Within SevenNet-l3i5 (machine-learned potential), Cs2PdF3I in Amm2 is found to have a unit cell volume of 406.2 Å³ and a number of atoms in the cell of 14.
tetragonal TiSi in P4/mmm was studied in SCAN, where its unit cell volume equals 28.75 Å³ and its number of atoms in the cell equals 2.